When MnRh5Cu2 intermetallic (space group I4/mmm) is calculated with hybrid DFT (HSE06) (remark: other calculations of this phase find no net moment), the net moment per formula unit is 3.40 μB.